Simulation summary

Q: What does r²SCAN+rVV10 give for U$_2$MnTl$_2$Se$_6$ in C2/m?
A: The net magnetic moment per f.u. is 9.00 μ_B.

Q: What does rVV10 give for GdSI in Pmmn (remark: other calculations of this phase find no net moment)?
A: The net magnetic moment per f.u. is 7.00 μ_B.

Task: estimate the r²SCAN result for Pt$_4$NiCa$_2$Si$_3$ in P-4m2.
Answer: net magnetic moment per f.u. 0.45 μ_B

Task: estimate the r²SCAN+U result for Fe$_2$MgF$_7$ in P1 (remark: the magnetic order is undecided).
Answer: net magnetic moment per f.u. 0.00 μ_B

Q: What does r²SCAN give for Ti3Mo2Co in P4/mmm?
A: The net magnetic moment per f.u. is 0.22 μ_B.

Task: estimate the r²SCAN result for Cr$_7$Se$_8$ in C2/m.
Answer: net magnetic moment per f.u. 26.00 μ_B

Task: estimate the r²SCAN result for RhTh$_2$C$_2$ in I4/mmm.
Answer: net magnetic moment per f.u. 0.00 μ_B

Q: What does r²SCAN give for IrTl$_3$F$_6$ in P-3m1?
A: The net magnetic moment per f.u. is 0.00 μ_B.

Task: estimate the AK13 result for VSr$_3$O$_4$ in P2/c.
Answer: net magnetic moment per f.u. 0.00 μ_B

Q: What does r²SCAN+U+rVV10 give for CrCsGe$_2$Cl$_8$ in P-3?
A: The net magnetic moment per f.u. is 3.0 μ_B.

Task: estimate the HSE06 result for Au$_2$BaSiS$_4$ in I222.
Answer: net magnetic moment per f.u. 0.00 μ_B

Task: estimate the r²SCAN result for BeCo$_3$ScB in P6/mmm.
Answer: net magnetic moment per f.u. 1.93 μ_B

Q: What does r²SCAN give for Mn3Be2Si4 in C2/c?
A: The net magnetic moment per f.u. is 1.00 μ_B.

Task: estimate the r²SCAN result for BaC$_6$ in P6$_3$/mmc.
Answer: net magnetic moment per f.u. 0.00 μ_B

Q: What does r²SCAN+rVV10 give for ZnEu$_2$Na in P4/mmm?
A: The net magnetic moment per f.u. is 0.00 μ_B.

Task: estimate the PBE result for Y3Ni4Ge6 in P21/m.
Answer: net magnetic moment per f.u. 0.00 μ_B

Task: estimate the PBE result for FeRuTi$_2$O$_6$ in R3 (remark: another spin order may be lower).
Answer: net magnetic moment per f.u. 4.0 μ_B

Task: estimate the r²SCAN0 result for Pb$_3$Sc$_5$ in P6$_3$/mcm.
Answer: net magnetic moment per f.u. 0.00 μ_B

Task: estimate the N12 result for NiPt$_6$Co$_2$ in Fmmm.
Answer: net magnetic moment per f.u. 6.61 μ_B

Q: What does r²SCAN give for CsSbSe$_2$ in P2$_1$/c?
A: The net magnetic moment per f.u. is 0.00 μ_B.

Task: estimate the r²SCAN+rVV10 result for Cs2SiCl6 in Fm-3m.
Answer: net magnetic moment per f.u. 0.00 μ_B

Q: What does BEEF-vdW give for Ni$_2$Pt$_5$Fe$_3$ in P2/m (remark: another spin order may be lower)?
A: The net magnetic moment per f.u. is 12.43 μ_B.

Q: What does PBE+U give for CrAg$_4$F$_7$ in F-43m (remark: another spin order may be lower)?
A: The net magnetic moment per f.u. is 3.0 μ_B.

Task: estimate the PBE0 result for tetragonal VEuO$_4$ in I4$_1$/amd.
Answer: net magnetic moment per f.u. 6.0 μ_B